Formula, Space group, Method, Result
F1 Mn6 O11, "Amm2, orthorhombic", r2SCAN+U, NN Mn–O separation 1.84 Å; NN Mn–F separation 2.01 Å
cesium silver actinium fluoride (CsAgAc2F8), "P2/m, monoclinic", r²SCAN, NN Ag–F separation 2.28 Å; NN Ac–F separation 2.46 Å; NN Cs–F separation 2.91 Å
Rb3LaF6, C2/m, r²SCAN, NN La–F separation 2.33 Å; NN Rb–F separation 2.74 Å
HfZrInC, P-6m2, r²SCAN, NN Hf–C separation 2.26 Å; NN Zr–C separation 2.31 Å; NN Hf–In separation 3.14 Å; NN Zr–In separation 3.17 Å
calcium thorium nitride (CaThN2), "I41/amd, tetragonal", r²SCAN, NN Th–N separation 2.45 Å; NN Ca–N separation 2.52 Å
intermetallic NiPdPtAl, "Pmmm, orthorhombic", r²SCAN, NN Ni–Pd separation 2.63 Å; NN Pt–Al separation 2.63 Å
intermetallic Ca2Zn3Ga, "Cm, monoclinic", r²SCAN, NN Zn–Ga separation 2.58 Å; shortest Zn–Zn distance 2.59 Å; NN Ca–Zn separation 3.06 Å
vanadium molybdenum boride (V2MoB2), "P4/mbm, tetragonal", r²SCAN, shortest B–B distance 1.81 Å; NN V–B separation 2.29 Å; NN Mo–B separation 2.37 Å
BaPdP2O7, Pnma, r²SCAN, NN P–O separation 1.48 Å; NN Pd–O separation 2.01 Å; NN Ba–O separation 2.62 Å
Ba2S3, I41md, r2SCAN+rVV10, shortest S–S distance 2.11 Å; NN Ba–S separation 3.07 Å
cesium thulium zinc fluoride (Cs2TmZn3F12), "R-3m, rhombohedral", r²SCAN, NN Zn–F separation 1.94 Å; NN Tm–F separation 2.13 Å; NN Cs–F separation 3.24 Å
potassium gold telluride (KAuTe), "P63/mmc, hexagonal", r2SCAN+rVV10, NN Au–Te separation 2.71 Å; NN K–Au separation 3.61 Å
strontium titanium iridium oxide (Sr2TiIrO6), "C2/m, monoclinic", r²SCAN, NN Ti–O separation 1.95 Å; NN Ir–O separation 1.99 Å; NN Sr–O separation 2.60 Å
Cs2NaInAt6, Fm-3m, r2SCAN+rVV10, NN In–At separation 3.00 Å; NN Na–At separation 3.15 Å; NN Cs–At separation 4.35 Å
intermetallic LaCu6Zn6, "Immm, orthorhombic", r²SCAN, shortest Cu–Cu distance 2.43 Å; NN Cu–Zn separation 2.51 Å; shortest Zn–Zn distance 2.59 Å; NN La–Zn separation 3.06 Å
SnIrS4, C2/m, r2SCAN+rVV10, NN Ir–S separation 2.35 Å; NN Sn–S separation 2.56 Å
intermetallic PuIn3, "Pm-3m, cubic", r²SCAN, NN Pu–In separation 3.29 Å
Cs4Hg2PbSn, Amm2, r²SCAN, NN Hg–Sn separation 2.78 Å; NN Hg–Pb separation 2.85 Å; NN Cs–Hg separation 3.93 Å
terbium trialuminide, "R-3m, rhombohedral", r²SCAN, shortest Al–Al distance 2.70 Å; NN Tb–Al separation 3.02 Å
intermetallic BaNi2Cu, "R-3m, rhombohedral", r²SCAN, NN Ni–Cu separation 2.41 Å; NN Ba–Ni separation 2.83 Å
intermetallic Sc8CoPd2, "C2/m, monoclinic", r²SCAN, NN Sc–Pd separation 2.62 Å; NN Sc–Co separation 2.67 Å
O1 Sr2 Te1, "P4/nmm, tetragonal", r2SCAN+rVV10, NN Sr–O separation 2.35 Å; NN Sr–Te separation 3.37 Å
lanthanum diantimonide, "P21/c, monoclinic", r2SCAN+rVV10, shortest Sb–Sb distance 2.87 Å; NN La–Sb separation 3.27 Å
Na3CePu2Se6, C2/m, r2SCAN+rVV10, NN Pu–Se separation 2.93 Å; NN Ce–Se separation 2.97 Å; NN Na–Se separation 3.02 Å